WTl$_2$OCl$_5$ (space group I4mm, tetragonal)
functional: r2SCAN+U+rVV10
electron density of states mass: 3.9 m_e
effective density of conduction states at 300 K: 1.9e+20 per cm³
distance to the next conduction band of its spin: 0.00 eV
hole mass: 2.2 m_e
hole density of states mass: 2.3 m_e
effective density of valence states at 300 K: 8.7e+19 per cm³

PtMnYP$_2$ (space group I$\bar{4}$m2, tetragonal)
functional: MACE-MPA-0 (machine-learned potential)
energy of formation: -0.9 eV per atom

Li$_{14}$P$_2$O$_3$N$_6$ (space group P$\bar{3}$, trigonal), electron carriers
functional: HSE06 + spin-orbit coupling
highest power factor over relaxation time (with a coefficient of at least 100 microvolt per K, 300 K): 14 ×10¹⁰ W/(m K² s)

CoFe$_6$Si (space group P4/mmm, tetragonal)
functional: revTPSS
net moment: 1.8 μB per atom

ordered Sn$_{0.4}$Si$_{0.4}$Ge$_{0.2}$ (space group R3m, rhombohedral), uniaxial ε_[0001] = -2.4%, ε$_⊥$ = 0
functional: OFR2
density of states within about 0.2 eV of the Fermi level: 0.034 states/eV per atom

InZr$_3$C (space group Cmcm, orthorhombic), (001) slab, terminated by Zr over C
functional: r2SCAN meta-GGA
work function: 3.5 eV

manganese tetraboride (space group Pnnm, orthorhombic)
functional: r2SCAN meta-GGA
net moment: 0.0 μB per atom

BiF$_3$ (101) (Pnma) on InSe (0001) (R3m)
functional: r2SCAN+rVV10
work of separation: 0.29 J/m²
shortest distance across: 2.90 Å
interface dipole: 0.41 eV